Computed values

BiCu5S4 in Pmmn; r²SCAN; mean atomic volume 19 Å^3/atom
Cs3Ce3YS8 in R-3m; r2SCAN+rVV10; μ0M 0.048 T; spin polarization ratio at the Fermi level 100 %
CsTmZnTe3 in Cmcm, r2SCAN+rVV10 optimized structure; CAM-B3LYP (remark: 4f levels left out); calculated band gap 4.6 eV
Ca3Zn4Al7 in C2/m; r²SCAN; imaginary part of the dielectric constant due to interband transitions at 3 eV 16; imaginary part of the dielectric constant due to interband transitions at 5 eV 4.5
VGe in Pnma; r²SCAN; largest local moment 1.51 Bohr magnetons; μ0M 0.00 T; magnitude of the spin polarisation P at the Fermi energy 0.00 %; energy change from FM to the most stable non-FM ordering -64.1 meV per magnetic atom
ZnInAlSe4 in I-4; r2SCAN+rVV10; electron effective mass mn* (density of states) 0.19 mₑ; electron effective density of states (Nc) at 300 K 2.2e+18 cm^-3; spacing of the two lowest CBs 1.35 eV; effective hole mass 0.87 mₑ; valence-band density-of-states effective mass 1.9 mₑ; effective density of states for holes at T = 300 K 6.6e+19 cm^-3
SnSbP in Cm; r2SCAN+rVV10; ΔEf 0.1 eV per atom
Ca2InPb (110) surface in Fm-3m; r²SCAN; E_surf 0.6 J/m²